CaPtSi [P21/c] by DFT-r2SCAN => conventional cell volume 238.4 Å³, number of atoms in the cell 12
Bi₂O₂Te [I4/mmm] by PET-OMAD-S (machine-learned potential) => unit cell volume 198.4 Å³, number of formula units Z 2
LiMn₂Al [F4̄3m] by DFT-r2SCAN => volume of the unit cell (16 atoms) 224.3 Å³
Ge₂TiSnO₆ [P4mm] by DFT-PBEsol => unit cell volume (Z = 1) 128.5 Å³, volume per atom 12.85 Å³
Zr₃C₂N [P3̄m1] by MACE-MPA-0 (machine-learned potential) => conventional cell volume (6 atoms) 77.03 Å³, volume per atom 12.84 Å³
ScAl₂N₃ [Cc] by DFT-PBE => conventional cell volume (24 atoms) 280.0 Å³
SrAuGe₂ [Cmcm] by DFT-PBEsol => unit cell volume 361.3 Å³, number of atoms in the cell 16, volume per atom 22.58 Å³
CuAgGa₂Se₄ [Aem2] by DFT-PBEsol => volume of the unit cell 737.8 Å³, number of formula units Z 4
LuYCl6 [C2] by r2SCAN+rVV10 => unit cell volume (16 atoms) 465.4 Å³, volume per atom 29.09 Å³
AlBN₂ [Cm] by PET-MAD-S 1.6 (machine-learned potential) => volume of the conventional unit cell 219.0 Å³, number of formula units Z 6
BiSb3O2S4 [Cm] by DFT-PBEsol => unit cell volume (Z = 2) 417.0 Å³, volume per atom 20.85 Å³
zinc-blende InP [F-43m] by CHGNet 0.3.0 (machine-learned potential) => cell volume 211.4 Å³, number of formula units Z 4, volume per atom 26.43 Å³
HgInSCl [R3m] by r2SCAN+rVV10 => unit cell volume (hexagonal axes) 323.8 Å³, number of atoms in the cell 12, volume per atom 26.98 Å³
ScHf₃C₂S₂ [P3m1] by DFT-r2SCAN => unit-cell volume 119.4 Å³, number of formula units Z 1
Li2MgGeO4 [C2/m] by PBEsol+D3(BJ) => cell volume 138.0 Å³, number of formula units Z 2, volume per atom 8.624 Å³
orthorhombic SrHfO₃ [Pnma] by DFT-HSE06 => volume of the conventional unit cell 273.0 Å³, number of atoms in the cell 20, volume per atom 13.65 Å³
HfNbO4 [I41md] by SevenNet-l3i5 (machine-learned potential) => volume of the unit cell (Z = 4) 301.7 Å³
RhSe [P6₃/mmc] by DFT-r2SCAN => unit cell volume (4 atoms) 67.76 Å³
Ti₂Si [I4/mcm] by PET-OMat-S (machine-learned potential) => cell volume (12 atoms) 187.4 Å³, volume per atom 15.61 Å³
Co₂TiGe [P6₃/mmc] by DFT-r2SCAN => unit cell volume 104.2 Å³, number of formula units Z 2
Cd₆S₅Se [P4̄m2] by Stillinger-Weber (force field) => unit cell volume 303.5 Å³, number of atoms in the cell 12
Y₅P₄ [I4/m] by DFT-HSE06 => cell volume V (Z = 2) 443.2 Å³
V₂O₄(SeO₃) [P2₁2₁2₁] by DFT-r2SCAN => unit cell volume (40 atoms) 660.0 Å³, volume per atom 16.50 Å³
Ho₂(BF₄)₃F₃ [C2] by DFT-HSE06 => unit-cell volume 536.0 Å³, number of formula units Z 2
GdTe₂O₅Cl [Cmcm] by r2SCAN+rVV10 => unit-cell volume 670.7 Å³, number of atoms in the cell 36
ordered CuIn₁.₅Ga₄.₅ [Immm] by DFT-r2SCAN => unit cell volume 520.2 Å³, number of atoms in the cell 28
CeYSeS [R3m] by DFT-r2SCAN => volume of the unit cell (hexagonal axes) 289.8 Å³, number of atoms in the cell 12
LiGaF4 [Cmmm] by r2SCAN+U => unit cell volume 124.8 Å³, number of formula units Z 2, volume per atom 10.40 Å³
La2SbO2 [I4/mmm] by DFT-PBEsol => volume of the conventional unit cell (10 atoms) 222.2 Å³
Sr₂GaSiN [P2₁/m] by DFT-r2SCAN => conventional cell volume (10 atoms) 231.7 Å³, volume per atom 23.17 Å³
BiP [Cmc2₁] by DFT (LDA) => volume of the unit cell 196.2 Å³, number of formula units Z 4
AgInSn₂S₆ [C2/m] by DFT-HSE06 => volume of the unit cell (20 atoms) 487.6 Å³, volume per atom 24.38 Å³